Simulation summary

GGA-PBEsol predicts that InAl5As3P3 in No. 1 has a cell volume (Z = 1) of 268.7 Å³.

PBE+D3(BJ) predicts that WCu2S2Se2 in No. 3 has a volume of the unit cell of 155.7 Å³, a number of formula units Z of 1 and a volume per atom of 22.24 Å³.

PET-MAD-S 1.6+D3(BJ) (machine-learned potential) predicts that SnZnCl6 in No. 148 has a volume of the conventional unit cell (hexagonal axes) of 537.0 Å³ and a number of atoms in the cell of 24.

DFT-LDA predicts that SnAl2Ni3 in No. 164 has a cell volume (6 atoms) of 75.63 Å³.

r²SCAN+SOC gives CdSrBa2S4 in No. 10 a cell volume (Z = 1) of 225.8 Å³.

r2SCAN meta-GGA predicts that Y2NiSi in P21/m has a unit cell volume (8 atoms) of 171.5 Å³.

PET-MAD-S 1.6 (machine-learned potential) gives PtRbH2 in No. 63 a cell volume of 328.1 Å³ and a number of formula units Z of 4.

r2SCAN meta-GGA gives Ti2SiC in No. 194 a unit cell volume of 102.9 Å³ and a number of formula units Z of 2.

HSE06 hybrid DFT gives Cd2Si2AsP3 in No. 5 a conventional cell volume of 350.1 Å³, a number of formula units Z of 2 and a volume per atom of 21.88 Å³.

GGA-PBE predicts that Ru2WTi in No. 123 has a cell volume of 59.11 Å³, a number of atoms in the cell of 4 and a volume per atom of 14.78 Å³.

PET-OMat-S (machine-learned potential) gives CrW3O12 in No. 8 a volume of the conventional unit cell of 452.7 Å³ and a number of atoms in the cell of 32.

r²SCAN+rVV10 predicts that C12H11ClN4O in No. 2 has a volume of the unit cell (Z = 2) of 562.6 Å³.

PET-OMat-S+D3(BJ) (machine-learned potential) gives W3Se3S2Te in Cm a volume of the conventional unit cell of 359.6 Å³ and a number of atoms in the cell of 18.

r2SCAN meta-GGA predicts that Ag2S in No. 63 has a cell volume V (Z = 4) of 244.6 Å³.

r2SCAN meta-GGA predicts that ZnBeSe2 in Pmc21 has a unit cell volume of 158.8 Å³ and a number of atoms in the cell of 8.

r2SCAN meta-GGA gives AlAgPdMg in No. 216 a unit cell volume (Z = 4) of 252.2 Å³.

r²SCAN+D3 gives rock-salt NbN a conventional cell volume (8 atoms) of 84.88 Å³.

r2SCAN meta-GGA gives Ag6TeSe2 in C2/c a unit cell volume (36 atoms) of 792.7 Å³.

r²SCAN+rVV10 predicts that TaBiBa2S6 in No. 12 has a unit cell volume (20 atoms) of 517.8 Å³.

r2SCAN meta-GGA predicts that TiRhAs in Pnma has a cell volume (12 atoms) of 179.3 Å³.

AM05 predicts that cubic perovskite BaNbO3 in Pm-3m (remark: doubtful: the pseudopotential, basis or grid may have caused an error) has a unit cell volume (Z = 1) of 68.94 Å³.

PET-OMat-S (machine-learned potential) gives Ba2Cu4In3Ga in P-4m2 a volume of the unit cell of 236.8 Å³, a number of formula units Z of 1 and a volume per atom of 23.68 Å³.

GGA-PBE predicts that antiperovskite ZnCNi3 has a volume of the conventional unit cell (Z = 1) of 53.74 Å³ and a volume per atom of 10.75 Å³.

r2SCAN meta-GGA predicts that Pt2Sr2Ge in No. 43 has a unit-cell volume (40 atoms) of 947.2 Å³ and a volume per atom of 23.68 Å³.